{"formula": "AgAl", "sg": "P-3m1", "xc": "PET-OMAD-S (machine-learned potential)", "unit-cell volume [Å³]": 65.05, "number of atoms in the cell": 4, "volume per atom [Å³]": 16.26}
{"formula": "V6Mo3Al2Zn", "sg": "Immm", "xc": "PBEsol", "cell volume V [Å³]": 331.4, "number of formula units Z": 2, "volume per atom [Å³]": 13.81}
{"formula": "Bi2NiMnO6", "sg": "C2/c", "xc": "r²SCAN+U+rVV10", "cell volume V (Z = 4) [Å³]": 463.6}
{"formula": "AuCu2SbS4", "sg": "Fmm2", "xc": "r2SCAN", "unit-cell volume (32 atoms) [Å³]": 660.4}
{"formula": "K2CuP", "sg": "Cmcm", "xc": "PBEsol", "cell volume (16 atoms) [Å³]": 406.7}
{"formula": "Ag2HgGeTe2Se2", "sg": "P1", "xc": "PET-OMat-S+D3(BJ) (machine-learned potential)", "volume of the conventional unit cell (8 atoms) [Å³]": 228.3, "volume per atom [Å³]": 28.53}
{"formula": "Ag4MoWO8", "sg": "F-43m", "xc": "PET-OMat-S (machine-learned potential)", "unit cell volume [Å³]": 849.4, "number of formula units Z": 4, "volume per atom [Å³]": 15.17}
{"formula": "SrGa2Te4", "sg": "Cccm", "xc": "r2SCAN", "conventional cell volume [Å³]": 945.8, "number of atoms in the cell": 28}
{"formula": "2H-SiGe", "xc": "GFN1-xTB (tight binding)", "unit cell volume [Å³]": 92.64, "number of atoms in the cell": 4, "volume per atom [Å³]": 23.16}
{"formula": "SiSn", "sg": "P3m1", "xc": "MACE-MPA-0 (machine-learned potential)", "cell volume V [Å³]": 219.8, "number of formula units Z": 4}
{"formula": "Na2VO3", "sg": "Cmc2_1", "xc": "r2SCAN", "unit cell volume (Z = 4) [Å³]": 328.5}
{"formula": "In3Ga2PAs4", "sg": "R3m", "xc": "PET-OMat-S (machine-learned potential)", "unit-cell volume (hexagonal axes, 30 atoms) [Å³]": 800.9}
{"formula": "TlAlPAs", "sg": "Cc", "xc": "LDA", "unit-cell volume (16 atoms) [Å³]": 386.9}
{"formula": "BaMg3Te4", "sg": "I-42m", "xc": "r2SCAN", "cell volume [Å³]": 551.8, "number of atoms in the cell": 16, "volume per atom [Å³]": 34.49}
{"formula": "Mn4Pt5Ni7", "sg": "Cmm2", "xc": "PBEsol", "cell volume (Z = 2) [Å³]": 397.2}
{"formula": "Cu3ZnGa2", "sg": "P4/mmm", "xc": "HSE06", "unit cell volume (Z = 1) [Å³]": 80.85}
{"formula": "TaNi2Al2Ge", "sg": "I4/mmm", "xc": "BEEF-vdW", "volume of the conventional unit cell (Z = 4) [Å³]": 329.9}
{"formula": "CrMnB8", "sg": "P2_12_12", "xc": "r2SCAN", "unit cell volume (20 atoms) [Å³]": 145.2}
{"formula": "Ca4Au2S", "sg": "P2_1/m", "xc": "r2SCAN", "unit cell volume (14 atoms) [Å³]": 411.8}
{"formula": "InI", "sg": "Cmcm", "xc": "revTPSS", "unit cell volume [Å³]": 285.3, "number of atoms in the cell": 8}
{"formula": "Ba2Ta2O7", "sg": "Fd-3m", "xc": "revTPSS", "volume of the conventional unit cell [Å³]": 1304, "number of atoms in the cell": 88}
{"formula": "BrCl", "sg": "Cmcm", "xc": "HSE06+D3(BJ)", "remark": "doubtful: it relaxed to a cell whose proportions differ from the given one's by over 8%", "volume of the conventional unit cell (Z = 4) [Å³]": 232.5}
{"formula": "GdZn2SiGe", "sg": "I4mm", "xc": "MACE-MPA-0 (machine-learned potential)", "cell volume V (Z = 2) [Å³]": 182.8}
{"formula": "Ba2HfZrO6", "sg": "P4/mmm", "xc": "PBEsol", "conventional cell volume [Å³]": 145.3, "number of formula units Z": 1}